Calculated properties

Within DFT (PBEsol), YAlTa2O8 (P2) is found to have a cell volume V (12 atoms) of 137.1 Å³.
Within PBEsol+U+D3, CuLuO2 (P63/mmc, no. 194) is found to have a cell volume V of 114.1 Å³, a number of atoms in the cell of 8 and a volume per atom of 14.27 Å³.
Within DFT (r2SCAN), NaGe2BO6 (C2/c, no. 15) is found to have a volume of the unit cell of 483.6 Å³ and a number of atoms in the cell of 40.
Within vdW-DF3-opt2, Ru2SrO6 (P-31m, no. 162) is found to have a volume of the unit cell of 121.9 Å³, a number of formula units Z of 1 and a volume per atom of 13.55 Å³.
AcS2 (C2/m, no. 12) was studied in DFT (r2SCAN), where its unit cell volume (Z = 4) equals 330.2 Å³ and its volume per atom equals 27.52 Å³.
Within PET-OMAD-S (machine-learned potential), LiAg2VS3Se (Cm) is found to have a unit cell volume of 411.8 Å³, a number of atoms in the cell of 16 and a volume per atom of 25.74 Å³.
CdTlKSiS4 (I222, no. 23) was studied in hybrid DFT (HSE06), where its volume of the unit cell (16 atoms) equals 398.8 Å³.
Within PET-OMAD-S (machine-learned potential), CdCaO2 (P4/mmm, no. 123) is found to have a volume of the unit cell (4 atoms) of 52.84 Å³.
Within revPBE+D3, tolbachite (CuCl2) (C2/m) is found to have a volume of the unit cell of 125.2 Å³ and a number of atoms in the cell of 6.
Within PET-OMat-S (machine-learned potential), Ge2BiSbTe5 (Cm, no. 8) is found to have a conventional cell volume (18 atoms) of 598.6 Å³ and a volume per atom of 33.25 Å³.
Within DFT (PBE), GaCoSm3S7 (P63, no. 173) is found to have a conventional cell volume (Z = 2) of 507.4 Å³ and a volume per atom of 21.14 Å³.
Within r2SCAN+rVV10, ULiBr4 (C2/m, no. 12) is found to have a unit cell volume of 371.9 Å³ and a number of formula units Z of 2.
Within DFT (r2SCAN), ZnPtMg2 (Pmmn, no. 59) is found to have a cell volume V (8 atoms) of 129.3 Å³ and a volume per atom of 16.16 Å³.
Within DFT (r2SCAN), Sn2NaAs2 (R-3m, no. 166) is found to have a volume of the conventional unit cell (hexagonal axes, 15 atoms) of 388.9 Å³.
Ca6SeTe5 (C2/m, no. 12) was studied in PET-OMat-S (machine-learned potential), where its conventional cell volume equals 761.1 Å³ and its number of atoms in the cell equals 24.
Within DFT (PBEsol), TiZrCa2O6 (I4/m, no. 87) is found to have a volume of the unit cell of 240.7 Å³ and a number of formula units Z of 2.
Ag2AuZn (P4/mmm) was studied in DFT (r2SCAN), where its unit cell volume (Z = 1) equals 66.08 Å³ and its volume per atom equals 16.52 Å³.
NaKB2O4 (R-3, no. 148) was studied in DFT (r2SCAN), where its unit cell volume (hexagonal axes) equals 1803 Å³ and its number of atoms in the cell equals 144.
BiAgSr (P-6m2, no. 187) was studied in DFT (PBEsol), where its unit cell volume (3 atoms) equals 90.06 Å³ and its volume per atom equals 30.02 Å³.
AlZn2CuPo4 (I-42m, no. 121) was studied in r2SCAN+rVV10, where its conventional cell volume (Z = 2) equals 489.4 Å³ and its volume per atom equals 30.59 Å³.
Within PET-OMat-S (machine-learned potential), Ir4WV3 (Imm2, no. 44) is found to have a conventional cell volume (Z = 2) of 228.4 Å³ and a volume per atom of 14.27 Å³.
VCr3CuS6 (R3, no. 146) was studied in DFT (r2SCAN), where its unit cell volume (hexagonal axes, Z = 3) equals 534.9 Å³.
Zn5MgO6 (P31m, no. 157) was studied in SevenNet-l3i5 (machine-learned potential), where its volume of the conventional unit cell equals 148.6 Å³ and its number of atoms in the cell equals 12.
Ti5Te (C2/m, no. 12) was studied in hybrid DFT (HSE06), where its conventional cell volume (12 atoms) equals 210.3 Å³.